DFT results

When RuRh3Al4 (P4/mmm) is calculated with PBEsol, the E_form is -1.01 eV atom⁻¹.
When In₂AgTe₃ (Imm2, orthorhombic) is calculated with r2SCAN+rVV10, the elastic modulus c11 is 98.8 GPa, the elastic modulus c12 is 27.4 GPa, the elastic modulus c13 is 41.8 GPa, the elastic modulus c22 is 47.7 GPa, the elastic modulus c23 is 20.3 GPa and the elastic modulus c33 is 28.3 GPa.
We ran r2SCAN on triclinic Mo₂GdKO₈ and found that its computed direct band gap is 3.84 eV.
We ran r2SCAN+rVV10 on a (0001) slab of AgAu₃ (P6₃/mmc, hexagonal) (9.6 Å film) (remark: doubtful) and found that its density of states N(E) averaged over approximately EF ± 0.2 eV is 0.333 states/eV per atom.
When a (101) slab of Fe₃B₂ (P4/mbm, tetragonal) (5.0 Å film) is calculated with r2SCAN (remark: doubtful), the work function Φ is 4.34 eV.
We ran r2SCAN on α-IrNa₂O₃ and found that its B/G is 1.99, its vl is 5.06 km s⁻¹, its shear-wave speed cs is 2.78 km s⁻¹, its average sound velocity is 3.09 km s⁻¹, its Debye temperature (ΘD) is 411 K and its minimum lattice thermal conductivity κ_min is 1.2 W m⁻¹ K⁻¹.
When C₅H₉N₂O₈Y (C222₁, orthorhombic) is calculated with r2SCAN+rVV10 and r2SCAN, the peak center of the strongest Raman line is 79 cm⁻¹, the percent of the area under the Raman spectrum due to the strongest band is 8, the differential Raman cross section per unit volume of the strongest line is 47 ×10⁻⁹ per cm per sr, the total Raman scattering efficiency is 590 ×10⁻⁹ per cm per sr and the mean optical dielectric constant is 2.48.
We ran r2SCAN+rVV10 on monoclinic Pt₆Si₅(001) on hexagonal ruthenium(0001) and found that its work of separation per unit area is 4.58 J/m², its minimum interfacial distance is 2.32 Å and its contact potential Vc is 0.333 eV.
When OsLa₆Cs₄Br₁₃ (P-1, triclinic) is calculated with r2SCAN+rVV10, the 5p-projected electron count per Cs site in the occupied bands is 6.0, the band center ε_5p − E_VBM of occupied Cs states is -10.98 eV, the 5d-projected electron count per La site in the occupied bands is 1.9, the band center ε_5d − E_VBM of occupied La states is -3.08 eV, the 4f-projected electron count per La site in the occupied bands is 0.2 and the band center ε_4f − E_VBM of occupied La states is -3.06 eV.
When the orthorhombic perovskite barium titanate (010)/cubic aluminum arsenide (110) interface is calculated with r2SCAN+rVV10 with HSE06 band edges, the ΔEv (BaTiO₃ relative to AlAs) is -3.42 eV and the ΔEc (BaTiO₃ relative to AlAs) is -1.88 eV.
When In₅Pd₁₁ (P2/m, monoclinic) is calculated with r2SCAN, the Bader partial charge averaged over Pd sites is -0.35 e and the Bader partial charge averaged over In sites is 0.77 e.
We ran r2SCAN on GaAu₂Ag₃ (Pmm2, orthorhombic) and found that its absorption cross section per unit volume of a small sphere in water from 400 to 700 nm is 23 μm²/μm³ and its absorption cross section per unit volume of a small sphere in water from 700 to 1350 nm is 2.2 μm²/μm³.